| Formula | Space group | Theory | Result |
|---|---|---|---|
| Ti₅ON₄ | Immm, #71 | r²SCAN | average volume of titanium atoms by Bader partitioning 7.9 Å3; average volume of oxygen atoms by Bader partitioning 10.6 Å3; average volume of nitrogen atoms by Bader partitioning 11.3 Å3 |
| Ag₂La₂O₂TeSe | P4mm, #99 | r²SCAN | vibrational frequency with the highest IR intensity 277 1/cm; integrated IR intensity (strongest peak) 2970 km/mol; total infrared intensity 5635 km/mol; frequency of the highest polar LO mode 510 1/cm |
| palmierite-type V₂Ba₃O₈ | - | vdW-DF2 | formation energy from the elements -3.25 eV per atom |
| Hf2Fe7 | C2/m | r²SCAN | net magnetization 1.74 μB per atom |